Computed values

Task: estimate the PET-OMAD-S (machine-learned potential) result for RuOs₃Al₈ in Immm.
Answer: isotropic shear modulus μ (Hill approximation) 115.3 GPa, Hill-averaged Young's modulus 285.2 GPa, maximum zone-centre vibrational frequency of the computational cell 442.8 cm-1, OsAl₂–RuAl₂ mixing energy (I4/mmm endmembers as reference) 0.366 meV atom⁻¹, polycrystalline Poisson's ratio ν (Hill average) 0.237 and polycrystalline longitudinal elastic wave velocity v_l 6.120 km/s